| Formula | Space group | Theory | Result |
|---|---|---|---|
| Sr2Ca3Bi2Cu4O12 | I4/mmm | r²SCAN+rVV10 | total spin moment per formula unit 0.00 μB |
| Cd2SeS | Pna21 | r²SCAN+rVV10 | total magnetic moment 0.00 μB per formula unit |